Simulation summary

orthorhombic Sr$_{2}$BiMnS$_{5}$ (space group Cmc2$_{1}$, no. 36) was studied in DFT-r2SCAN, where its unit cell volume (36 atoms) equals 885.2 Å³ and its volume per atom equals 24.59 Å³.

tetragonal SrO$_{2}$ (space group I4/mmm, no. 139) was studied in WC, where its conventional cell volume (6 atoms) equals 82.78 Å³.

Within DFT-r2SCAN, hexagonal Y$_{3}$CuSiSe$_{7}$ (space group P6$_{3}$, no. 173) is found to have a unit cell volume of 555.6 Å³ and a number of formula units Z of 2.

Within SevenNet-0 (machine-learned potential), tetragonal LuVS$_{4}$ (space group I4$_{1}$/amd, no. 141) is found to have a unit cell volume of 568.1 Å³, a number of atoms in the cell of 24 and a volume per atom of 23.67 Å³.

Within DFT-r2SCAN, UNiCu4 (space group F-43m) is found to have a unit-cell volume of 324.7 Å³, a number of formula units Z of 4 and a volume per atom of 13.53 Å³.

Within r2SCAN+rVV10, rhombohedral Rb$_{3}$GdCl$_{6}$ (space group R$\bar{3}$c, no. 167) is found to have a unit cell volume (hexagonal axes, 60 atoms) of 2036 Å³ and a volume per atom of 33.94 Å³.

Within r2SCAN+rVV10, Sr3Sn2Se5 (space group C2/m) is found to have a unit cell volume of 583.8 Å³, a number of atoms in the cell of 20 and a volume per atom of 29.19 Å³.

Within DFT-HSE06, trigonal Li$_{14}$Mn$_{2}$O$_{9}$ (space group P$\bar{3}$, no. 147) is found to have a volume of the unit cell (25 atoms) of 232.3 Å³ and a volume per atom of 9.292 Å³.

Within DFT-PBEsol, Ni3Cu3Al2 (space group Pmm2) is found to have a unit cell volume (Z = 1) of 91.27 Å³.

Within DFT-r2SCAN, trigonal Be$_{3}$Hg$_{3}$SeTe$_{5}$ (space group P3m1, no. 156) is found to have a unit cell volume (12 atoms) of 333.8 Å³.

Within r2SCAN+rVV10, A15 Mo$_{3}$Si (space group Pm$\bar{3}$n, no. 223) is found to have a unit-cell volume (Z = 2) of 115.8 Å³.

monoclinic Cs$_{2}$TiF$_{4}$Cl$_{2}$ (space group C2/m, no. 12) was studied in DFT-PBEsol, where its unit cell volume equals 475.6 Å³, its number of formula units Z equals 2 and its volume per atom equals 26.42 Å³.

Within DFT-r2SCAN, orthorhombic Nb$_{2}$Mo$_{2}$Ge$_{3}$Si$_{5}$ (space group Amm2, no. 38) is found to have a conventional cell volume of 350.4 Å³ and a number of formula units Z of 2.

Within DFT-r2SCAN, tetragonal MgCuPBr (space group P4/mmm, no. 123) is found to have a unit cell volume of 73.77 Å³ and a number of formula units Z of 1.

Within DFT-r2SCAN, CsAcCl4 (space group Fd-3m) is found to have a unit cell volume (Z = 16) of 3328 Å³ and a volume per atom of 34.66 Å³.

tetragonal NaBe$_{2}$As$_{2}$ (space group I4/mmm, no. 139) was studied in DFT-PBEsol, where its unit cell volume equals 170.1 Å³ and its number of atoms in the cell equals 10.

triclinic Ta$_{2}$NbMn$_{9}$ (space group P1, no. 1) was studied in DFT-r2SCAN, where its cell volume (12 atoms) equals 168.8 Å³ and its volume per atom equals 14.07 Å³.

Within DFT-PBE, In3AlP4 (space group P3m1) is found to have a cell volume V of 199.5 Å³ and a number of atoms in the cell of 8.

tetragonal Sc$_{2}$Cu$_{2}$In (space group P4/mbm, no. 127) was studied in DFT-PBEsol, where its conventional cell volume equals 174.5 Å³, its number of formula units Z equals 2 and its volume per atom equals 17.45 Å³.

Within DFT-HSE06, Ti4Fe2As3 (space group Amm2) (remark: doubtful) is found to have a unit cell volume of 266.0 Å³ and a number of atoms in the cell of 18.

Within rigid-ion Morse (force field), orthorhombic TiGeSi$_{2}$O$_{8}$ (space group Immm, no. 71) is found to have a unit cell volume (24 atoms) of 218.8 Å³.

CaCo2Ge2 (space group I4/mmm) was studied in PET-OMAD-S (machine-learned potential), where its conventional cell volume (10 atoms) equals 156.0 Å³.

Within Stillinger-Weber (force field), trigonal Hg$_{2}$Zn$_{2}$S$_{3}$Se (space group P3m1, no. 156) is found to have a unit cell volume of 185.0 Å³ and a number of formula units Z of 1.

Within EAM (force field), cubic Fe (space group Fm$\bar{3}$m, no. 225) is found to have a volume of the unit cell (4 atoms) of 48.96 Å³.

orthorhombic YSbSe$_{3}$ (space group Pnma, no. 62) was studied in r2SCAN+rVV10, where its volume of the unit cell equals 570.6 Å³ and its number of formula units Z equals 4.

Rb6Mo2O9 (space group Fm-3m) was studied in DFT-r2SCAN, where its unit cell volume equals 1586 Å³, its number of formula units Z equals 4 and its volume per atom equals 23.33 Å³.

orthorhombic Ba$_{4}$CeTiO$_{8}$ (space group Cmmm, no. 65) was studied in DFT-r2SCAN, where its volume of the unit cell equals 475.4 Å³ and its number of formula units Z equals 2.

rhombohedral Sn$_{2}$Te$_{3}$ (space group R$\bar{3}$m, no. 166) was studied in HSE06+D3, where its volume of the conventional unit cell (hexagonal axes) equals 441.3 Å³ and its number of atoms in the cell equals 15.

hexagonal Li$_{9}$Ge$_{4}$ (space group P6$_{3}$/mmc, no. 194) was studied in PET-OMat-S (machine-learned potential), where its conventional cell volume (Z = 2) equals 407.1 Å³.

Within r2SCAN+rVV10, monoclinic GeTeSe (space group P2$_{1}$/c, no. 14) is found to have a cell volume of 371.2 Å³ and a number of atoms in the cell of 12.

Within SevenNet-l3i5 (machine-learned potential), triclinic SiGeSe$_{4}$O$_{12}$ (space group P$\bar{1}$, no. 2) is found to have a cell volume of 258.2 Å³ and a number of atoms in the cell of 18.

Within DFT-r2SCAN, Ti8VSn2 (space group Immm) is found to have a cell volume of 391.6 Å³, a number of atoms in the cell of 22 and a volume per atom of 17.80 Å³.